Bi14Mo5O36 in C2, O_{i}, in the growth regime where the defect forms most readily | r²SCAN with HSE06 band edges (remark: further charges may be stable) | ΔH_f (E_F = E_VBM + E_g/2): 0.99 eV
AgCoIrF6 in P-31c, at 300 K | r²SCAN+U | median MFP of heat-carrying phonons: 8.7 nm | κ-weighted median phonon speed: 1.6 km/s | median lifetime of the phonons responsible for heat conduction: 5.1 ps